Simulation summary

Within GGA-PBEsol, Na<sub>2</sub>Ti<sub>3</sub>O<sub>7</sub> (space group P2<sub>1</sub>/m) is found to have a volume of the unit cell of 288.2 Å³ and a number of atoms in the cell of 24.